Computed values

According to DFT (r2SCAN), stannite SnFeCu2Te4 has a G of 22 GPa and a Young's modulus of 57 GPa.
At the DFT (r2SCAN) level, Sc5MgCu4 (space group P4/m) shows a G of 28 GPa and a Young's modulus of 74 GPa.
At the DFT (r2SCAN) level, InSr (space group Cmcm, No. 63) shows a G of 19.2 GPa, a Young's modulus of 47.0 GPa, a Poisson's ratio σ of 0.23, a density of 4.75 g cm⁻³, a bulk modulus under hydrostatic loading of 27.4 GPa and a universal anisotropy index (5G_V/GR + KV/KR − 6) of 1.3.
According to r2SCAN+rVV10, C8H3BrO4Zn (space group P21/c, No. 14) has a G of 8.6 GPa, a Young's modulus of 21.8 GPa, a Poisson's ratio σ of 0.26, a density of 2.52 g cm⁻³, a bulk modulus under hydrostatic loading of 14.4 GPa and a universal anisotropy index (5G_V/GR + KV/KR − 6) of 4.0.
At the r2SCAN+rVV10 level, C4H4N2S2 (space group P21/c, No. 14) shows a G of 5.2 GPa, a Young's modulus of 13.9 GPa, a Poisson's ratio σ of 0.33, a density of 1.66 g cm⁻³, a bulk modulus under hydrostatic loading of 12.7 GPa and a universal anisotropy index (5G_V/GR + KV/KR − 6) of 5.7.
At the DFT (r2SCAN) level, Cu2Rh4Sr3 (space group C2/m, No. 12) shows a G of 29.9 GPa, a Young's modulus of 79.6 GPa, a Poisson's ratio σ of 0.33, a density of 6.85 g cm⁻³, a bulk modulus under hydrostatic loading of 76.8 GPa and a universal anisotropy index (5G_V/GR + KV/KR − 6) of 2.2.
At the DFT (r2SCAN) level, Ti4NiN2 (space group Cmcm) shows a G of 131 GPa, a Young's modulus of 328 GPa, a Poisson's ratio σ of 0.25, a density of 5.61 g cm⁻³, a bulk modulus under hydrostatic loading of 217 GPa and a universal anisotropy index (5G_V/GR + KV/KR − 6) of 0.07.
According to DFT (r2SCAN), Nb2Zr2C3 (space group R-3m, No. 166) has a G of 142 GPa and a Young's modulus of 352 GPa.
At the r2SCAN+U level, CrMnAsO6 (space group P42nm, No. 102) shows a G of 131 GPa, a Young's modulus of 333 GPa, a Poisson's ratio σ of 0.27, a density of 5.46 g cm⁻³, a bulk modulus under hydrostatic loading of 240 GPa and a universal anisotropy index (5G_V/GR + KV/KR − 6) of 1.8.
According to DFT (r2SCAN), Co2NbTi3 (space group P4/mmm, No. 123) has a G of 66.1 GPa, a Young's modulus of 173 GPa, a Poisson's ratio σ of 0.31, a density of 6.64 g cm⁻³, a bulk modulus under hydrostatic loading of 152 GPa and a universal anisotropy index (5G_V/GR + KV/KR − 6) of 0.37.
According to DFT (r2SCAN), Li4ZnN6H12 (space group C2221, No. 20) has a G of 16.2 GPa, a Young's modulus of 39.0 GPa, a Poisson's ratio σ of 0.21, a density of 1.68 g cm⁻³, a bulk modulus under hydrostatic loading of 21.8 GPa and a universal anisotropy index (5G_V/GR + KV/KR − 6) of 0.21.
When NaBr·2H2O (P21/c) is measured, the density is 2.176 g/cm³. At the r2SCAN+rVV10 level, NaBr·2H2O (space group P21/c, No. 14) shows a G of 6.5 GPa, a Young's modulus of 17.7 GPa, a Poisson's ratio σ of 0.35, a density of 2.29 g cm⁻³, a bulk modulus under hydrostatic loading of 19.9 GPa and a universal anisotropy index (5G_V/GR + KV/KR − 6) of 0.74.
According to DFT (r2SCAN), Pb2Cd3Se4O12I2 (space group P2/c, No. 13) has a G of 15.6 GPa, a Young's modulus of 39.9 GPa, a Poisson's ratio σ of 0.28, a density of 5.61 g cm⁻³, a bulk modulus under hydrostatic loading of 26.6 GPa and a universal anisotropy index (5G_V/GR + KV/KR − 6) of 1.1.
According to DFT (r2SCAN), Rh6Y2B (space group Fm-3m, No. 225) has a G of 85.7 GPa, a Young's modulus of 223 GPa, a Poisson's ratio σ of 0.30, a density of 9.83 g cm⁻³, a bulk modulus under hydrostatic loading of 189 GPa and a universal anisotropy index (5G_V/GR + KV/KR − 6) of 0.10.
According to DFT (r2SCAN), Y5HfRh6 (space group Immm) has a G of 33.4 GPa, a Young's modulus of 92.0 GPa, a Poisson's ratio σ of 0.38, a density of 8.81 g cm⁻³, a bulk modulus under hydrostatic loading of 125 GPa and a universal anisotropy index (5G_V/GR + KV/KR − 6) of 0.22.
According to DFT (r2SCAN), AlFe4Nb (space group F-43m, No. 216) has a G of 95.5 GPa, a Young's modulus of 237 GPa, a Poisson's ratio σ of 0.24, a density of 7.28 g cm⁻³, a bulk modulus under hydrostatic loading of 153 GPa and a universal anisotropy index (5G_V/GR + KV/KR − 6) of 0.19.